DFT results

Hf3Te2Se4 in Pm / r2SCAN+D3(BJ) / cell volume V 492.9 Å³ / number of atoms in the cell 18 / volume per atom 27.39 Å³
HfZrO4 in I41/a / DFT-PBE / volume of the unit cell 271.1 Å³ / number of atoms in the cell 24
La3GeS2 in Immm / r2SCAN+SOC / volume of the conventional unit cell (Z = 2) 329.9 Å³ / volume per atom 27.49 Å³
NbTaTe4 in P-6m2 / rev-vdW-DF2 / unit cell volume (6 atoms) 161.3 Å³
rock-salt LaTe in Fm-3m / revPBE / unit cell volume (8 atoms) 278.3 Å³ / volume per atom 34.79 Å³
In4Ni2Y in I4/mmm / SevenNet-l3i5 (machine-learned potential) / unit cell volume (Z = 2) 279.4 Å³
In6P4AsSb in P3m1 / DFT-PBEsol / unit cell volume (Z = 1) 327.2 Å³
alpha-cristobalite SiO2 in P41212 / SevenNet-0+D3(BJ) (machine-learned potential) / unit cell volume (Z = 4) 166.3 Å³ / volume per atom 13.86 Å³
Al6Cu2Ru in I4/mmm / PET-OMAD-S (machine-learned potential) / volume of the conventional unit cell (18 atoms) 287.9 Å³
ordered HgGe0.5Si0.5P2 in I-4 / SG4 / unit cell volume 341.1 Å³ / number of atoms in the cell 16
PbAgNi2 in P4/mmm / DFT (LDA) / unit cell volume (4 atoms) 57.66 Å³
Al2Cd5ZnPt8 in Amm2 / DFT-PBEsol / unit-cell volume 504.2 Å³ / number of formula units Z 2 / volume per atom 15.75 Å³
Rb2H2Te in C2/c / PET-OMat-S (machine-learned potential) / conventional cell volume (20 atoms) 638.9 Å³
Zn2HgTe3 in Cc / r2SCAN+rVV10 / cell volume (24 atoms) 722.4 Å³ / volume per atom 30.10 Å³
Ni3YSi2 in Cmmm / DFT-r2SCAN / unit-cell volume (12 atoms) 162.5 Å³
Au5Ru4 in I4/mmm / DFT-HSE06 / unit cell volume 282.4 Å³ / number of formula units Z 2 / volume per atom 15.69 Å³
Sn2Mo in I4/mcm / DFT (LDA) / unit cell volume 238.6 Å³ / number of formula units Z 4
Ge5P6 in P21/m / DFT-HSE06 / cell volume 584.1 Å³ / number of formula units Z 2
Hf2Zr4Si3 in Amm2 / DFT (LDA) / unit-cell volume 334.2 Å³ / number of atoms in the cell 18
CsSnS3 in P-1 / DFT-r2SCAN / unit cell volume 324.3 Å³ / number of formula units Z 2
Os12CsSi10Sb2 in P4/mmm / DFT-r2SCAN / conventional cell volume 397.2 Å³ / number of atoms in the cell 25
PtPd3Sr2 in R-3m / DFT-PBEsol / unit cell volume (hexagonal axes) 353.0 Å³ / number of formula units Z 3 / volume per atom 19.61 Å³
TiZrBa2O6 in Fm-3m / PET-OMAD-S (machine-learned potential) / unit cell volume 541.2 Å³ / number of formula units Z 4 / volume per atom 13.53 Å³
AuZnF3 in P42/mmc / DFT-r2SCAN / volume of the conventional unit cell 170.8 Å³ / number of atoms in the cell 10
ScSrLiF6 in P-31c / DFT-r2SCAN / cell volume (18 atoms) 253.3 Å³ / volume per atom 14.07 Å³
chlorargyrite (AgCl) / vdW-DF3-opt2 / unit-cell volume (8 atoms) 167.4 Å³ / volume per atom 20.93 Å³
Pd4La2MgLi3 in C222 / optB88-vdW / unit-cell volume 403.8 Å³ / number of formula units Z 2
LaCuIn3 in I4mm / DFT (LDA) / unit cell volume (Z = 2) 223.6 Å³
Si5C in Imm2 / HSE12s / conventional cell volume (Z = 2) 194.2 Å³
GaInHgSe4 in Aem2 / DFT (LDA) / volume of the unit cell (Z = 4) 722.1 Å³ / volume per atom 25.79 Å³
U2ScNi9 in R3m / DFT-r2SCAN / unit-cell volume (hexagonal axes, Z = 3) 483.5 Å³
AlLi2NaH6 in R3 / DFT-r2SCAN / unit cell volume (hexagonal axes) 276.0 Å³ / number of atoms in the cell 30 / volume per atom 9.200 Å³